DFT results

Q: What does r2SCAN give for Sr$_{2}$MgRh$_{4}$P$_{3}$ (#115)?
A: The magnitude of the Mg quadrupole coupling constant is 0.632 MHz and the maximum magnesium nuclear quadrupole resonance (NQR) frequency is 0.189 MHz.

Q: What does r2SCAN give for BaSrInGa (Amm2)?
A: The magnitude of the Sr quadrupole coupling constant is 13.5 MHz, the maximum strontium nuclear quadrupole resonance (NQR) frequency is 2.24 MHz, the indium electric field gradient (V$_{zz}$) is 9.24 ×10²¹ V/m², the In-site field-gradient asymmetry parameter is 0.07, the magnitude of the In quadrupole coupling constant is 173 MHz and the maximum indium nuclear quadrupole resonance (NQR) frequency is 28.7 MHz.

Task: estimate the r2SCAN+rVV10 result for CuC$_{4}$N$_{10}$H$_{10}$Br$_{2}$ (#2).
Answer: magnitude of the Br quadrupole coupling constant 193 MHz and maximum bromine nuclear quadrupole resonance (NQR) frequency 97.3 MHz

Q: What does r2SCAN give for ScMo$_{6}$S$_{8}$ (#148)?
A: The magnitude of the Mo quadrupole coupling constant is 2.15 MHz and the maximum molybdenum nuclear quadrupole resonance (NQR) frequency is 0.627 MHz.

Task: estimate the r2SCAN+rVV10 result for Rb$_{2}$NaI$_{3}$ (#71).
Answer: magnitude of the Na quadrupole coupling constant 1.02 MHz and maximum sodium nuclear quadrupole resonance (NQR) frequency 0.540 MHz

Q: What does r2SCAN give for Ta$_{6}$CrRu (#139)?
A: The magnitude of the Ru quadrupole coupling constant is 7.89 MHz and the maximum ruthenium nuclear quadrupole resonance (NQR) frequency is 2.37 MHz.

Task: estimate the r2SCAN result for LiBaBO$_{3}$ (#14).
Answer: magnitude of the Ba quadrupole coupling constant 51.2 MHz, maximum barium nuclear quadrupole resonance (NQR) frequency 26.5 MHz, boron electric field gradient (V$_{zz}$) 2.64 ×10²¹ V/m², B-site field-gradient asymmetry parameter 0.08, magnitude of the B quadrupole coupling constant 2.59 MHz and maximum boron nuclear quadrupole resonance (NQR) frequency 1.30 MHz

Q: What does r2SCAN+U give for Hf$_{2}$MoO$_{6}$ (#2)?
A: The magnitude of the Mo quadrupole coupling constant is 4.29 MHz and the maximum molybdenum nuclear quadrupole resonance (NQR) frequency is 1.15 MHz.

Q: What does r2SCAN+rVV10 give for KNa$_{2}$SbBr$_{6}$ (#146)?
A: The magnitude of the Sb quadrupole coupling constant is 17.3 MHz and the maximum antimony nuclear quadrupole resonance (NQR) frequency is 5.19 MHz.

Task: estimate the r2SCAN result for RbSO₃F (#62).
Answer: magnitude of the S quadrupole coupling constant 17.3 MHz, maximum sulfur nuclear quadrupole resonance (NQR) frequency 8.67 MHz, fluorine electric field gradient (V$_{zz}$) 22.7 ×10²¹ V/m² and F-site field-gradient asymmetry parameter 0.01

Task: estimate the r2SCAN+rVV10 result for Ba4AuBi2As2 (C2/m).
Answer: magnitude of the Bi quadrupole coupling constant 858 MHz, maximum bismuth nuclear quadrupole resonance (NQR) frequency 132 MHz, arsenic electric field gradient (V$_{zz}$) 12.4 ×10²¹ V/m², As-site field-gradient asymmetry parameter 0.15, magnitude of the As quadrupole coupling constant 93.0 MHz and maximum arsenic nuclear quadrupole resonance (NQR) frequency 46.7 MHz

Q: What does r2SCAN give for ZrNbP (#62)?
A: The magnitude of the Nb quadrupole coupling constant is 33.4 MHz, the maximum niobium nuclear quadrupole resonance (NQR) frequency is 5.57 MHz, the phosphorus electric field gradient (V$_{zz}$) is 1.91 ×10²¹ V/m² and the P-site field-gradient asymmetry parameter is 0.17.

Task: estimate the r2SCAN result for Ca8Pd2Bi (C2/m).
Answer: magnitude of the Bi quadrupole coupling constant 322 MHz and maximum bismuth nuclear quadrupole resonance (NQR) frequency 52.5 MHz

Q: What does r2SCAN+rVV10 give for Cs3Re3S4I4 (Fm-3m)?
A: The magnitude of the Re quadrupole coupling constant is 214 MHz, the maximum rhenium nuclear quadrupole resonance (NQR) frequency is 64.1 MHz, the sulfur electric field gradient (V$_{zz}$) is 0.66 ×10²¹ V/m², the S-site field-gradient asymmetry parameter is 0.00, the magnitude of the S quadrupole coupling constant is 1.11 MHz and the maximum sulfur nuclear quadrupole resonance (NQR) frequency is 0.554 MHz.

Q: What does r2SCAN give for La$_{2}$InF$_{2}$ (#139)?
A: The magnitude of the In quadrupole coupling constant is 263 MHz, the maximum indium nuclear quadrupole resonance (NQR) frequency is 43.9 MHz, the fluorine electric field gradient (V$_{zz}$) is 1.45 ×10²¹ V/m² and the F-site field-gradient asymmetry parameter is 0.00.

Task: estimate the r2SCAN+rVV10 result for CsGdSe$_{4}$ (#125).
Answer: magnitude of the Gd quadrupole coupling constant 100 MHz, maximum gadolinium nuclear quadrupole resonance (NQR) frequency 50.1 MHz, selenium electric field gradient (V$_{zz}$) 54.7 ×10²¹ V/m² and Se-site field-gradient asymmetry parameter 0.09

Q: What does r2SCAN+rVV10 give for Ag4Br2Cl2F (C2/m)?
A: The magnitude of the Cl quadrupole coupling constant is 9.62 MHz, the maximum chlorine nuclear quadrupole resonance (NQR) frequency is 5.49 MHz, the fluorine electric field gradient (V$_{zz}$) is 3.04 ×10²¹ V/m² and the F-site field-gradient asymmetry parameter is 0.72.

Q: What does r2SCAN give for Ba2CaIn3Sn4 (P-4m2)?
A: The magnitude of the Ca quadrupole coupling constant is 1.29 MHz and the maximum calcium nuclear quadrupole resonance (NQR) frequency is 0.277 MHz.

Task: estimate the r2SCAN+U result for SrMnF$_{6}$ (#163).
Answer: magnitude of the Mn quadrupole coupling constant 1.98 MHz, maximum manganese nuclear quadrupole resonance (NQR) frequency 0.595 MHz, fluorine electric field gradient (V$_{zz}$) 13.6 ×10²¹ V/m² and F-site field-gradient asymmetry parameter 0.10

Task: estimate the r2SCAN result for Ti4MoBi2 (I4/mcm).
Answer: magnitude of the Mo quadrupole coupling constant 4.06 MHz, maximum molybdenum nuclear quadrupole resonance (NQR) frequency 1.22 MHz, bismuth electric field gradient (V$_{zz}$) -16.6 ×10²¹ V/m², Bi-site field-gradient asymmetry parameter 0.85, magnitude of the Bi quadrupole coupling constant 169 MHz and maximum bismuth nuclear quadrupole resonance (NQR) frequency 26.5 MHz

Q: What does r2SCAN give for La$_{2}$Cu$_{2}$Zn (#15)?
A: The magnitude of the Cu quadrupole coupling constant is 32.9 MHz, the maximum copper nuclear quadrupole resonance (NQR) frequency is 16.5 MHz, the zinc electric field gradient (V$_{zz}$) is -1.69 ×10²¹ V/m², the Zn-site field-gradient asymmetry parameter is 0.18, the magnitude of the Zn quadrupole coupling constant is 4.99 MHz and the maximum zinc nuclear quadrupole resonance (NQR) frequency is 1.49 MHz.

Task: estimate the r2SCAN result for Zr$_{2}$AlAs (#38).
Answer: magnitude of the As quadrupole coupling constant 31.4 MHz and maximum arsenic nuclear quadrupole resonance (NQR) frequency 15.7 MHz

Q: What does r2SCAN give for CoMnS$_{4}$ (#14)?
A: The magnitude of the Mn quadrupole coupling constant is 11.3 MHz and the maximum manganese nuclear quadrupole resonance (NQR) frequency is 3.28 MHz.

Q: What does r2SCAN+rVV10 give for C$_{30}$H$_{28}$N$_{6}$NiO$_{4}$S$_{2}$ (#2)?
A: The magnitude of the S quadrupole coupling constant is 30.8 MHz and the maximum sulfur nuclear quadrupole resonance (NQR) frequency is 15.8 MHz.

Task: estimate the r2SCAN+U result for CsRb2NpBr6 (P21/c).
Answer: magnitude of the Rb quadrupole coupling constant 8.27 MHz and maximum rubidium nuclear quadrupole resonance (NQR) frequency 4.36 MHz

Q: What does r2SCAN give for NaLi$_{2}$CeSb$_{2}$ (#164)?
A: The magnitude of the Li quadrupole coupling constant is 0.040 MHz, the maximum lithium nuclear quadrupole resonance (NQR) frequency is 0.020 MHz, the antimony electric field gradient (V$_{zz}$) is 2.10 ×10²¹ V/m², the Sb-site field-gradient asymmetry parameter is 0.01, the magnitude of the Sb quadrupole coupling constant is 27.6 MHz and the maximum antimony nuclear quadrupole resonance (NQR) frequency is 8.28 MHz.

Q: What does r2SCAN give for Ca$_{2}$CoRh$_{2}$Ir$_{2}$B$_{4}$ (#69)?
A: The magnitude of the Co quadrupole coupling constant is 29.7 MHz, the maximum cobalt nuclear quadrupole resonance (NQR) frequency is 6.17 MHz, the rhodium electric field gradient (V$_{zz}$) is 9.59 ×10²¹ V/m², the Rh-site field-gradient asymmetry parameter is 0.29, the boron electric field gradient (V$_{zz}$) is 0.78 ×10²¹ V/m² and the B-site field-gradient asymmetry parameter is 0.74.

Q: What does r2SCAN give for BaCa2Al2Ge2 (Immm)?
A: The magnitude of the Ca quadrupole coupling constant is 1.00 MHz, the maximum calcium nuclear quadrupole resonance (NQR) frequency is 0.210 MHz, the aluminum electric field gradient (V$_{zz}$) is -0.58 ×10²¹ V/m², the Al-site field-gradient asymmetry parameter is 0.58, the magnitude of the Al quadrupole coupling constant is 2.07 MHz and the maximum aluminum nuclear quadrupole resonance (NQR) frequency is 0.588 MHz.

Q: What does r2SCAN give for Li$_{4}$Ca$_{3}$Cr$_{2}$N$_{6}$ (#12)?
A: The magnitude of the Cr quadrupole coupling constant is 10.1 MHz and the maximum chromium nuclear quadrupole resonance (NQR) frequency is 5.27 MHz.

Q: What does r2SCAN give for Zr2Ir5AlB2 (P4/mbm)?
A: The magnitude of the Al quadrupole coupling constant is 2.21 MHz, the maximum aluminum nuclear quadrupole resonance (NQR) frequency is 0.662 MHz and the B-site field-gradient asymmetry parameter is 0.10.

Task: estimate the r2SCAN+rVV10 result for RbK₂Au₃Sb₂ (#166).
Answer: magnitude of the K quadrupole coupling constant 2.20 MHz, maximum potassium nuclear quadrupole resonance (NQR) frequency 1.10 MHz, antimony electric field gradient (V$_{zz}$) 3.03 ×10²¹ V/m², Sb-site field-gradient asymmetry parameter 0.00, magnitude of the Sb quadrupole coupling constant 39.8 MHz and maximum antimony nuclear quadrupole resonance (NQR) frequency 11.9 MHz

Q: What does r2SCAN give for VNi$_{6}$Pd (#123)?
A: The magnitude of the Pd quadrupole coupling constant is 4.89 MHz and the maximum palladium nuclear quadrupole resonance (NQR) frequency is 1.47 MHz.